Simulation summary

When C26H19N3O6 in C2 is calculated with r²SCAN+rVV10, the shear modulus G is 4.4 GPa, the modulus of elasticity is 11.9 GPa, the Poisson's ratio σ is 0.35, the ρ_calc is 1.46 g cm⁻³, the incompressibility K is 12.2 GPa and the universal anisotropy index (5G_V/G_R + K_V/K_R − 6) is 6.7.